PET-OMat-S (machine-learned potential) predicts that W5Ag (Cmmm) has a volume of the unit cell of 196.8 Å³, a number of formula units Z of 2 and a volume per atom of 16.40 Å³. DFT (LDA) gives orthorhombic BaMoO$_4$ (Cmcm) a cell volume of 427.5 Å³ and a number of formula units Z of 4.